Crystal & Space group & Functional & Remark & Result \\
\hline
TlNdSe2 & R-3m & DFT-r2SCAN & 4f moments left out & net magnetic moment per f.u. 0.00 Bohr magnetons \\
AgBiCu15Ga8Al7Te32 & P-4 & HSEsol & - & net magnetic moment 0.00 μB per formula unit \\